Computed values

Mn2TiGa [Fm-3m] was studied in r2SCAN, where its conventional cell volume (16 atoms) equals 227.8 Å³ and its volume per atom equals 14.24 Å³. Within r2SCAN, Nd4Cu3Sb8 [P-42m] is found to have a volume of the conventional unit cell of 380.7 Å³ and a number of formula units Z of 1. Within PBEsol, Ni3CuInBi [P3m1] is found to have a volume of the conventional unit cell (Z = 1) of 86.67 Å³. Within PBEsol, Cd4S2SeTe [P-4m2] is found to have a volume of the conventional unit cell (8 atoms) of 220.7 Å³.